Simulation summary

r2SCAN meta-GGA run on Sr4Mo3O10 (space group I4/mmm) finished: total spin moment per formula unit = 0.00 μB
r2SCAN meta-GGA run on rhombohedral YNb3S6 (space group R32, No. 155) finished: magnetic moment = 0.00 μB per formula unit